* fcc iron: r2SCAN (remark: not the ground state; doubtful) conventional cell volume (4 atoms) 48.48 Å³
* MgLaYAl (space group P4/nmm, #129): MACE-MPA-0 (machine-learned potential) unit cell volume 218.2 Å³, number of formula units Z 2
* hexagonal dinickel phosphide: RPBE unit cell volume 103.2 Å³, number of atoms in the cell 9
* SrCaOTe (space group P6_3mc, #186): r2SCAN cell volume V 225.4 Å³, number of formula units Z 2, volume per atom 28.17 Å³
* Cs3GdSb2O6 (space group P-3m1): r2SCAN unit-cell volume (12 atoms) 271.0 Å³, volume per atom 22.58 Å³
* PbSiCSn (space group R3m, #160): HSE06 cell volume V (hexagonal axes) 265.1 Å³, number of formula units Z 3
* BaCa6Pd3O12 (space group C2, #5): r2SCAN volume of the conventional unit cell 579.5 Å³, number of formula units Z 2
* V5Bi3O14 (space group Cm, #8): PBE+U volume of the conventional unit cell 700.9 Å³, number of formula units Z 2
* CsNaZnS2 (space group C2/c): r2SCAN volume of the unit cell 526.4 Å³, number of formula units Z 4
* manganese (Mn) (space group Fm-3m, #225): PET-OMat-S (machine-learned potential) unit cell volume 44.71 Å³, number of atoms in the cell 4
* Rb2PdBrCl2I (space group Amm2, #38): HSE06 conventional cell volume (14 atoms) 522.6 Å³
* Ag2Sb2S3Te3 (space group Cm, #8): PBEsol volume of the unit cell 549.2 Å³, number of atoms in the cell 20
* GaZr4N4 (space group R3m): r2SCAN cell volume (hexagonal axes, 27 atoms) 359.9 Å³, volume per atom 13.33 Å³
* HfVAl6 (space group P4/mmm, #123): LDA volume of the conventional unit cell (8 atoms) 122.5 Å³, volume per atom 15.31 Å³
* AuPd3 (space group Cmmm): MACE-MPA-0 (machine-learned potential) cell volume V (Z = 2) 128.8 Å³, volume per atom 16.10 Å³
* Pb4La4Ti7O24 (space group P1, #1): r2SCANh unit cell volume (39 atoms) 479.3 Å³